First-principles data

| Formula | Theory | Remark | Work function Φ of the detached electrode [eV] | Unrelaxed work of adhesion [J m⁻²] |
|---|---|---|---|---|
| HfO<sub>2</sub>–In interface | r2SCAN | a learned potential made the glass | 3.90 | 0.403 |